Within r2SCAN, a neutral Li vacancy in Li8Pb3 in R-3m (site 6c at 0 0 0.27, Li-rich) is found to have a defect formation energy of 0.84 eV.

AlSiCN in P3m1 was studied in Boltzmann equation in r2SCAN, where its share of the lattice thermal conductivity that is tunnelling between modes at 300 K by the Boltzmann equation in r2SCAN equals 0.02 %, its ratio of the best direction's lattice thermal conductivity to the worst's at 300 K by the Boltzmann equation in r2SCAN equals 1.44, its lattice thermal conductivity in its worst direction at 300 K by the Boltzmann equation in r2SCAN equals 231.84 W/(m K), its mean width of the phonons, as a share of their frequency, at 300 K by the Boltzmann equation in r2SCAN equals 0.19 % and its mean lattice thermal conductivity in r2SCAN at 300 K equals 300.16 W/(m K).

Cs2CeF6 in P-3m1 was studied in r2SCAN, where its hole mass (in the ab plane) equals 8.8 m_e and its hole mass (along c) equals 7.0 m_e.

C18H22N8O2S2 in P-1 was studied in r2SCAN+rVV10, where its energy above hull equals 200 meV/atom, its cohesive energy equals 4.74 eV/atom and its density equals 1.57 g/cm³.